Calculated properties

We ran r2SCAN+rVV10 on Ba3Sr2CaTe6 [C2/m] and found that its strontium electric field gradient (Vzz) is 0.67 ×10²¹ V/m², its ηQ(Sr) is 0.23, its magnitude of e²qQ/h at the Sr site is 4.95 MHz, its highest pure quadrupole resonance frequency of strontium is 0.822 MHz, its calcium electric field gradient (Vzz) is 0.27 ×10²¹ V/m² and its ηQ(Ca) is 0.06.
We ran r2SCAN+DMFT at 600 K with U = 5.9 eV, J = 0.75 eV and a fixed double counting on BaCoZnAs2 [I-4m2] (u: 5.9, j: 0.75, double counting: fixed, bands: r2scan, kelvin: 600) and found that its minimum of the magnetic-ion character at the VBM and at the CBM (DMFT, 0 if gapless or if the gap is set by a wide band) is 0.00 %.
We ran r2SCAN meta-GGA on Li2LaTa2O7 [I4/mmm] and found that its fraction of daylight transmitted by a 10-nm-thick film is 92 %, its width of the hyperbolic frequency range is 0.38 eV and its average interband ε₂ between 800 and 2500 nm is 3.4.
We ran r2SCAN+U on LiCr2Re2F15 [C2/c] and found that its formation energy from the elements is -2.7 eV per atom.